{"formula": "Ba2MgAl", "sg": "Imm2, orthorhombic", "xc": "r²SCAN", "energy above hull (E_hull) [meV per atom]": 77, "cohesive energy E_c [eV/atom]": 2.43, "DOS at the Fermi level [per eV per atom]": 0.52, "Sommerfeld constant without mass enhancement [mJ/(mol K²)]": 4.96, "density [g/cm³]": 3.63}
{"formula": "Sr2Pt4InSn3", "sg": "P-4m2, tetragonal", "xc": "r²SCAN", "energy above hull (E_hull) [meV per atom]": 7, "cohesive energy E_c [eV/atom]": 4.70, "DOS at the Fermi level [per eV per atom]": 0.50, "Sommerfeld constant without mass enhancement [mJ/(mol K²)]": 11.9, "density [g/cm³]": 10.22, "energy of formation including the spin-orbit interaction [eV/atom]": -0.819}